Simulation summary

| formula | symmetry | case | method | remark | result |
|---|---|---|---|---|---|
| AgIr2Cu21 intermetallic | P2/m, no. 10 | - | PET-OMat-S (machine-learned potential) | - | mean atomic volume 12.4 Å^3/atom |
| cesium rubidium silver selenide (CsRbAg2Se2) | P4mm, no. 99 | using the CsRbNa2Se2 cell parameters | DD-RSH-CAM | - | theoretical band gap 2.07 eV |
| molybdenum manganese tin nitride (MoMn2SnN) | P4/mmm, no. 123 | - | DFT-r2SCAN | - | magnitude of the Mn spin magnetic moment with spin-orbit coupling 3.05 Bohr magnetons |
| skutterudite CoAs3 | - | hydrogen interstitial, growth conditions giving the lowest defect formation energy | r2SCAN with HSE06 band edges | - | formation energy (EF = Eg/2) 1.67 eV |
| face-centered cubic Au(111)/rhombohedral Ga2O3(0001) junction | - | - | r2SCAN+rVV10 | this method failed a lab check: work of separation | ideal work of separation (W_sep) 1.00 J/m² |
| AuSn4Sb5 | I4/mmm | - | r2SCAN+rVV10 | - | D(EF) with spin-orbit interaction 0.49 per eV per atom |
| Sc5Pt4Cu intermetallic | P4/mmm, no. 123 | - | DFT-r2SCAN | - | imaginary part of the interband dielectric function at 3 eV 3.5; imaginary part of the interband dielectric function at 5 eV 18 |
| tetragonal ZrS(001)/rhombohedral RbLuSe2(0001) junction | - | - | r2SCAN+rVV10 | - | closest atomic contact across the interface 3.47 Å; interface dipole potential step ΔV 1.81 eV |
| MgInGa4S8 | F-43m | - | DFT-PBEsol | - | minimum optical phonon frequency ω_min at the Γ point (imaginary modes negative) 66.22 cm^-1 |
| YMg2Rh2 intermetallic | P4/mbm, no. 127 | - | DFT-r2SCAN | - | real part of the dielectric function at 633 nm 2.0; imaginary part of the dielectric function at 633 nm 23 |
| As1 Ga1 La1 Ni1 Rh1 | P4/nmm, no. 129 | - | DFT-r2SCAN | - | CIE L* 76; a* coordinate in CIELAB color space -2; colour coordinate b* 6; CIE 1976 a,b chroma 6 |
| Ba2Zn15Ga2 | R-3m | - | DFT-r2SCAN | - | Ba 5p orbital occupancy per atom 6.0; occupied Ba 5p band centre relative to EF -13.25 eV; Zn 3d orbital occupancy per atom 10; occupied Zn 3d band centre relative to EF -7.64 eV; Ga 4s orbital occupancy per atom 1.5; occupied Ga 4s band centre relative to EF -6.34 eV |
| strontium iron antimonide (SrFe2Sb2) | P-3m1, no. 164 | using the SrMn2Sb2 cell parameters | HSE12s | doubtful: it relaxed to a cell whose proportions differ from the given one's by over 8% | magnetic moment per atom 1.56 μ_B/atom |
| rubidium neptunium selenide (Rb2Np2Se5) | Cmce, no. 64 | - | r2SCAN+rVV10 | - | magnitude of the Np spin magnetic moment with spin-orbit coupling 2.94 Bohr magnetons; magnitude of the Se spin magnetic moment with spin-orbit coupling 0.10 Bohr magnetons; total spin magnetic moment with spin-orbit coupling 5.77 μB per formula unit |
| radium platinum hydride (Ra2PtH6) | Cmce, no. 64 | - | r2SCAN shifted to the HSE06 gap | - | direct-transition absorption onset at α = 1 × 10⁴ cm⁻¹ 3.02 eV; theoretical optical absorption onset relative to Eg 0.04 eV; direct-transition absorption onset at α = 10 × 10⁴ cm⁻¹ 3.10 eV; direct contribution to the absorption coefficient at 589 nm 0.00 per μm; η_max of an ideal 0.5 μm thick solar cell (direct transitions only) 4.2 % |
| Y9Fe4Ni2 intermetallic | P-1, no. 2 | double counting: fixed, bands: pbesol, kelvin: 600 | PBEsol+DMFT at 600 K with a fixed double counting, paramagnetic | - | band gap of the paramagnetic state from DMFT 0.0 eV; mass renormalisation factor within DMFT 1.85; γ_DMFT per f.u. 100.1 mJ/(mol K²); DMFT long-time local moment along one axis in the paramagnetic state, maximum over sites 1.21 Bohr magnetons; maximum DMFT instantaneous local moment √⟨m_z²⟩ 2.12 Bohr magnetons |
| MgAg5Zn4 intermetallic | P4/mmm, no. 123 | - | DFT-r2SCAN | - | bulk modulus B0 97 GPa |
| Hf3TiSe4Te4 | P3m1 | Bi substituting for Se (site 3 of 4), 1 in 12 | r2SCAN+D3(BJ)-ATM | - | DOS within ~0.4 eV of EF 0.336 states/eV per atom |
| As3 Ga5 In1 Sb3 | Pm, no. 6 | substitutional mercury impurity at the gallium site (site 5 of 5), sublattice concentration 1/10 | DFT-r2SCAN | - | a-axis length 7.332 Å; cell length b 4.236 Å; lattice constant c 10.47 Å; doped-site bond distance d_avg, averaged over the 4 nearest neighbours 2.675 Å; change in average atomic volume 1.148 % |
| SrLu2O4 | Cmcm | - | DFT-PBEsol | without LO-TO splitting | maximum zone-center phonon frequency (no LO-TO splitting) 610 cm^-1 |
| La2CoPdC | P4/mmm | - | DFT-r2SCAN | metallic, and in good metals electrons carry most of the heat | B/G 2.57; longitudinal sound velocity 4.38 km/s; shear-wave speed cs 2.22 km/s; Debye-averaged speed of sound 2.49 km/s; Debye temperature 270 K; minimum lattice thermal conductivity κ_min 0.65 W/m·K |
| CdSe(0001) covered by ScRh | - | - | r2SCAN with HSE06 band edges | this method failed its lab check | ΦBn -0.57 eV; ΦBp 1.99 eV |
| barium iridium zinc germanide (BaIrZn2Ge) | P4/mmm, no. 123 | Ir-193 Mossbauer data | DFT-r2SCAN | - | isomer shift (IS) at the Ir site relative to Ir metal 0.24 mm/s |
| sodium cerium copper selenide (Na2CeCu2Se4) | C2/m, no. 12 | - | DFT-r2SCAN | - | DOS-weighted average of E − E_VBM over occupied Se 4p states -2.96 eV |